DFT results

Crystal & Space group & Theory & Result \\
\hline
Mg2Rh3Ge & P-3m1 & DFT-r2SCAN & nearest neighbours (Mg–Rh) 2.60 Å; nearest neighbours (Rh–Ge) 2.61 Å \\
rhombohedral SrCaNF & No. 160 & DFT-r2SCAN & nearest neighbours (Ca–N) 2.42 Å; nearest neighbours (Sr–N) 2.54 Å; nearest neighbours (Ca–F) 2.65 Å \\
triclinic Cr$_{4}$Si$_{4}$O$_{13}$ & No. 2 & r2SCAN+U & nearest neighbours (Si–O) 1.59 Å; nearest neighbours (Cr–O) 1.96 Å \\
tetragonal NbGaAl$_{2}$ & No. 119 & DFT-r2SCAN & nearest neighbours (Ga–Al) 2.69 Å; nearest neighbours (Nb–Al) 2.69 Å \\
tetragonal SrCa$_{2}$GaO & No. 123 & DFT-r2SCAN & nearest neighbours (Ca–O) 2.38 Å; nearest neighbours (Sr–O) 2.59 Å; nearest neighbours (Sr–Ga) 3.37 Å \\
rhombohedral Mn$_{4}$Co$_{8}$Ga$_{3}$As & No. 166 & DFT-r2SCAN & nearest neighbours (Mn–Co) 2.41 Å; nearest neighbours (Co–As) 2.42 Å; nearest neighbours (Co–Ga) 2.45 Å \\
C12H14CdN4O7S & Cc & r2SCAN+rVV10 & nearest neighbours (O–H) 0.98 Å; nearest neighbours (C–H) 1.08 Å; nearest neighbours (O–N) 1.23 Å; nearest neighbours (C–N) 1.33 Å; nearest neighbours (C–C) 1.39 Å; nearest neighbours (C–S) 1.81 Å \\
Cu9S5 & R-3m & DFT-r2SCAN & nearest neighbours (Cu–S) 2.24 Å; nearest neighbours (Cu–Cu) 2.63 Å \\
triclinic InPuSn$_{2}$Br$_{8}$ & No. 2 & r2SCAN+U & nearest neighbours (Sn–Br) 2.70 Å; nearest neighbours (Pu–Br) 2.89 Å; nearest neighbours (In–Br) 3.23 Å \\
orthorhombic KMnN$_{2}$ & No. 64 & DFT-r2SCAN & nearest neighbours (Mn–N) 1.72 Å; nearest neighbours (K–N) 2.83 Å \\
Na4LaAc3Te8 & R-3m & r2SCAN+rVV10 & nearest neighbours (La–Te) 3.25 Å; nearest neighbours (Na–Te) 3.27 Å; nearest neighbours (Ac–Te) 3.32 Å \\
monoclinic Mg$_{2}$GaGe & No. 11 & DFT-r2SCAN & nearest neighbours (Ga–Ge) 2.54 Å; nearest neighbours (Mg–Ga) 2.69 Å; nearest neighbours (Mg–Ge) 2.72 Å \\
triclinic C$_{10}$H$_{11}$NTe & No. 2 & r2SCAN+rVV10 & nearest neighbours (C–H) 1.07 Å; nearest neighbours (C–C) 1.21 Å; nearest neighbours (C–N) 1.37 Å; nearest neighbours (C–Te) 2.04 Å \\
orthorhombic Ta$_{4}$Rh$_{5}$Ga & No. 47 & DFT-r2SCAN & nearest neighbours (Rh–Ga) 2.72 Å; nearest neighbours (Ta–Rh) 2.75 Å \\
orthorhombic UAs$_{2}$ & No. 62 & DFT-r2SCAN & nearest neighbours (As–As) 2.61 Å; nearest neighbours (U–As) 2.93 Å \\
monoclinic SrP$_{5}$ & No. 4 & DFT-r2SCAN & nearest neighbours (P–P) 2.13 Å; nearest neighbours (Sr–P) 3.04 Å \\